Calculated properties

formula; space group; system; theory; enthalpy of dissolution per Au atom [eV]; Au dissolution enthalpy under solute-saturated conditions [eV]; Au impurity relaxation volume Ω_rel [Å^3]
cubic Co28Al; I-43m; dilute Au impurity; r2SCAN meta-GGA; 0.30; 0.30; 3.8